Calculated properties

We ran hybrid DFT (HSE06) on a H interstitial in BaBi2O4 [No. 12] and found that its transition level above valence band (+1/-1) is 3.30 eV and its transition level below conduction band (+1/-1) is 0.41 eV.

When Pb2CdO2Cl2 [No. 12] is calculated with r2SCAN+rVV10, the mean Bader charge (Pb) is 1.33 e, the mean Bader charge (Cd) is 1.23 e, the mean Bader charge (O) is -1.22 e and the mean Bader charge (Cl) is -0.72 e.

We ran LAK on LuCd4O(BO3)3 [Cm] and found that its formation energy is -2.30 eV/atom.

When Ag5ZnSn [No. 123] is calculated with DFT (r2SCAN), the mean interband ε2 from 800 to 2500 nm is 27.

When LaOH [F-43m] is calculated with SevenNet-l3i5 (machine-learned potential), the formation energy is -2.23 eV/atom.

We ran DFT (r2SCAN) on SrLaPt2P2 [No. 194] and found that its states at the Fermi level per eV per atom of its element (Sr 4d) is 0.11, its states at the Fermi level per eV per atom of its element (La 5d) is 0.19, its states at the Fermi level per eV per atom of its element (La 4f) is 0.043, its states at the Fermi level per eV per atom of its element (Pt 5d) is 0.18 and its states at the Fermi level per eV per atom of its element (P 3p) is 0.20.

We ran DFT (PBEsol) on TiCoGe [No. 189] (+3.6% equibiaxial strain in (0001)) and found that its lowest optical phonon at the zone centre (negative if imaginary) is -44.64 cm⁻¹.

We ran DFT (r2SCAN) on CaV2O6 [C2/m] and found that its nearest neighbours (V–O) is 1.62 Å and its nearest neighbours (Ca–O) is 2.33 Å.

We ran MS-B86bl on Cu2In [No. 63] and found that its density of states within about 0.2 eV of the Fermi level is 0.281 states/eV per atom.

When BaMg5Sn2 [No. 71] is calculated with DFT (r2SCAN), the states at the Fermi level is 0.23 per eV per atom.

We ran DFT (r2SCAN) on Li2BiSbO6 [No. 17] and found that its formation energy is -1.59 eV/atom.

When conduction electrons in NaSnP [No. 186] is calculated with r2SCAN+SOC (remark: The undoped crystal's own electrons and holes change the coefficient by 10 μV/K or more up to 10¹⁸ per cm³ at 900 K, and the second set's often at heavier doping and lower temperature too. Those values hang on the gap, and on giving electrons and holes the same relaxation time. r2SCAN usually makes a gap too narrow. HSE06 gives these bands a gap of 1.04 eV), the Seebeck coefficient at 300 K (doping 1e+18 per cm³) is -481 μV/K, the Seebeck coefficient at 300 K (doping 1e+19 per cm³) is -289 μV/K, the Seebeck coefficient at 300 K (doping 1e+20 per cm³) is -128 μV/K and the Seebeck coefficient at 300 K (doping 1e+21 per cm³) is -34 μV/K.

When Rb2TaBr4F2 [No. 12] is calculated with hybrid DFT (HSE06), the calculated band gap is 2.55 eV.

When SrYAuSe2S [No. 63] is calculated with DFT (r2SCAN), the distance to the next valence band is 0.08 eV.

When V on Bi's site in tetragonal scheelite BiVO4 [I41/a] is calculated with DD-RSH-CAM, the transition level below conduction band (+2/+1) is 3.81 eV, the transition level above valence band (+1/0) is 1.31 eV, the transition level below conduction band (+1/0) is 2.59 eV, the transition level above valence band (0/-1) is 2.54 eV and the transition level below conduction band (0/-1) is 1.36 eV.

We ran hybrid DFT (HSE06) on Sr2Ca6Mn7FeO24 [No. 38] and found that its calculated gap of one spin is 2.01 eV.

When Sc2OsPb [No. 123] is calculated with DFT (r2SCAN), the volume is 20.8 Å³/atom.

We ran r2SCAN+U shifted to the HSE06 gap on AgCoRuF6 [No. 163] and found that its refractive index at 589 nm (across c) is 1.68 and its refractive index at 589 nm (along c) is 1.63.

We ran DFT (r2SCAN) on a Rh dopant on a Ge site in ilmenite-type ZnGeO3 [No. 148] (sublattice concentration 1/8) and found that its net spin moment of the cell is 1 μB.

When hole-type charge carriers in CaMg2Bi2 [No. 164] is calculated with HSE06+SOC, the Seebeck coefficient at 300 K (doping 1e+18 per cm³) is 313 μV/K, the Seebeck coefficient at 300 K (doping 1e+19 per cm³) is 155 μV/K and the Seebeck coefficient at 300 K (doping 1e+20 per cm³) is 62 μV/K.

We ran HSE06+BSE on KNbO3 [No. 221] (under uniaxial strain of +3% in the [001] direction) and found that its reflectance at 589 nm is 20.94 % and its refractive index at 589 nm is 2.688. Experiment gives unstrained KNbO3 (Amm2) a refractive index of 2.33 (at 633 nm).

We ran DFT (r2SCAN) on Sc2TiN3 [No. 139] and found that its bulk modulus is 235 GPa.

When Ba3CaPd [No. 221] is calculated with DFT (r2SCAN), the unscreened plasma energy of free electrons is 2.54 eV, the lowest plasmon is 6.98 eV, the plasmonic quality −ε1/ε2 at 633 nm is 0.97, the sunlight absorbed by an opaque piece is 44 %, the daylight through a 10 nm film is 60 % and the mean interband ε2 from 800 to 2500 nm is 26.

We ran r2SCAN+U on Ba4GdMn3O12 [No. 166] and found that its resistivity times mean free path along worst axis is 154 ×10⁻¹⁶ Ω m² and its spin polarisation of current is 99 %.

When TiTa4Ir5 [No. 123] is calculated with DFT (r2SCAN), the interband ε2 (0.5 eV) is 61, the interband ε2 (0.75 eV) is 29, the interband ε2 (1 eV) is 13, the interband ε2 (1.25 eV) is 7.4, the interband ε2 (1.5 eV) is 7.4 and the interband ε2 (2 eV) is 17.

We ran r2SCAN+U on rhodonite (MnSiO3) [No. 2] and found that its vibrational free energy (50 K) is 84 meV/atom, its vibrational free energy (100 K) is 83 meV/atom, its vibrational free energy (200 K) is 74 meV/atom, its vibrational free energy (298 K) is 60 meV/atom, its vibrational free energy (600 K) is -17 meV/atom and its vibrational free energy (1000 K) is -173 meV/atom.

We ran r2SCAN+U on NiO [No. 194] and found that its bulk modulus is 211 GPa. As measured, NiO (Fm-3m) has a bulk modulus of 205 GPa.

We ran hybrid DFT (HSE06) on Ga3Al2N4P [No. 160] (-0.5% equibiaxial strain in (10-10)) and found that its density of states within about 0.2 eV of the Fermi level is 0.047 states/eV per atom, its energy relative to the unstrained cell is 0.690 meV/atom and its mean in-plane stress, positive in tension is -1.789 GPa.

When interstitial Lu in Lu2WO6 [P212121] is calculated with r2SCAN with HSE06 band edges (remark: further charges may be stable), the emission width at 300 K (hole capture at charge +2) is 0.60 eV.

We ran DFT (r2SCAN) on Zr2Co5GaB2 [No. 127] and found that its nearest neighbours (Co–B) is 2.09 Å, its nearest neighbours (Zr–B) is 2.52 Å and its nearest neighbours (Co–Ga) is 2.54 Å.

When a Pb dopant on a Ge site in Ca5Ge3O11 [No. 2] is calculated with the study of a defect (r2SCAN, against HSE06's band edges, with one trapped carrier's self-interaction removed), the defect's formation energy in mid-gap, under the growth that favours it is 1.28 eV.

When hole-type charge carriers in CdZn4Te4Se [No. 44] is calculated with HSE06+SOC, the highest power factor over relaxation time (300 K) is 5.7 ×10¹⁰ W/(m K² s), the highest power factor over relaxation time (600 K) is 15 ×10¹⁰ W/(m K² s) and the highest power factor over relaxation time (900 K) is 26 ×10¹⁰ W/(m K² s).